With r2SCAN+rVV10, we obtain for Si(NH3)H3 in R-3m a cell volume per atom of 11.0 A^3/atom.